First-principles data

compound	symmetry	case	method	γel [mJ/(mol K²)]
Pd2La2PSbO2	P4mm, tetragonal	on the lattice of La2Pd2PAsO2	PBEsol+DMFT	6.224